hexagonal CaGa2As2 (P6_3/mmc)
functional: r²SCAN
vib. entropy (50 K): 17.0 J/(mol K)
vib. entropy (100 K): 57.0 J/(mol K)
vib. entropy (200 K): 124.5 J/(mol K)
vib. entropy (298 K): 170.0 J/(mol K)
vib. entropy (600 K): 254.5 J/(mol K)
vib. entropy (1000 K): 318.0 J/(mol K)

tetragonal Hf2NbZn (P4/mmm)
functional: r²SCAN
E_hull: 93 meV atom⁻¹
cohesive energy of the solid: 5.22 eV atom⁻¹
electronic density of states at the Fermi level N(EF): 0.63 per eV per atom
unrenormalised electronic heat capacity coefficient: 5.92 mJ/(mol K²)
mass density: 11.38 g/cm^3
heat of formation with spin-orbit effects included: -0.059 eV atom⁻¹